Simulation summary

[r2SCAN] La2PtSi3 (lanthanum platinum silicide) [Fmmm]: wavelength (dip in reflectance) = 440 nm, reflectance (dip in reflectance) = 43 %
[r²SCAN + SOC] CdBeTe2 (cadmium beryllium telluride) [Cm], holes: Seebeck coefficient at 600 K (doping 1e+18 per cm³) = 502 μV/K, Seebeck coefficient at 600 K (doping 1e+19 per cm³) = 309 μV/K, Seebeck coefficient at 600 K (doping 1e+20 per cm³) = 153 μV/K, Seebeck coefficient at 600 K (doping 1e+21 per cm³) = 63 μV/K
[r²SCAN+rVV10] C6H4MoN6O8Zn2 [I-42m]: bulk over shear modulus = 1.65, longitudinal sound speed = 2.53 km/s, transverse sound speed = 1.46 km/s, mean sound speed = 1.62 km/s, Debye temperature = 192 K, minimum lattice thermal conductivity = 0.48 W/(m K)
[r2SCAN] BaPt2P3 (barium platinum phosphide) [P2_1/c] (remark: without LO-TO splitting): highest zone-center phonon frequency = 493 cm⁻¹
[LDA] Au-Cu-Al compound AuCu2Al [P4/mmm] (remark: doubtful: it includes the strain energy of another functional's geometry): formation energy = -0.2 eV per atom
[r2SCAN] Sc12Ni5Sb [Immm]: states at the Fermi level per eV per atom of its element (Sc 3d) = 0.80, states at the Fermi level per eV per atom of its element (Ni 3d) = 0.35, states at the Fermi level per eV per atom of its element (Sb 5s) = 0.009, states at the Fermi level per eV per atom of its element (Sb 5p) = 0.12
[r2SCAN] Fe-Ir compound Fe2Ir [Cmcm]: volume = 13 Å³ per atom
[r2SCAN] Ti3Si (titanium silicide) [P6_3/mmc]: absorption of a small sphere in water (400 to 700 nm) = 15 μm²/μm³, absorption of a small sphere in water (700 to 1350 nm) = 4.9 μm²/μm³